Zr2Cu2GeSiSb2 in P-4m2 / r2SCAN+SOC / cell volume V 148.3 Å³ / number of formula units Z 1
La₂AuAlTe₅ in Cmc2₁ / r2SCAN+rVV10 / unit cell volume (36 atoms) 1100 Å³
MgTiCuZn in F4̄3m / r²SCAN / unit cell volume (16 atoms) 240.8 Å³
LaAgO₂ in R3̄m / GGA-PBEsol / volume of the conventional unit cell (hexagonal axes) 227.8 Å³ / number of atoms in the cell 12 / volume per atom 18.98 Å³
InGa₃PBi₃ in Pmm2 / r²SCAN / unit cell volume (8 atoms) 240.5 Å³
ordered Zn₀.₂Cd₀.₈Se in I4̄ / r2SCAN-L / cell volume (20 atoms) 557.7 Å³ / volume per atom 27.88 Å³
Ta₂Fe₃Ge in P6₃/mmc / r²SCAN / cell volume 163.6 Å³ / number of formula units Z 2 / volume per atom 13.63 Å³
Ca2As5P in Cm / GGA-PBEsol / volume of the unit cell 348.3 Å³ / number of formula units Z 2 / volume per atom 21.77 Å³
Pb₂Si₅C₅Sn₂ in R3m / r²SCAN / volume of the unit cell (hexagonal axes, Z = 3) 718.3 Å³
Zr3SSeTe4 in P3m1 / BEEF-vdW / cell volume 274.2 Å³ / number of formula units Z 1 / volume per atom 30.47 Å³
MgPt₂Zn₂ in P4/mbm / r²SCAN / unit-cell volume 152.8 Å³ / number of atoms in the cell 10
BeGeSbP in Cc / r²SCAN / unit cell volume (Z = 4) 336.8 Å³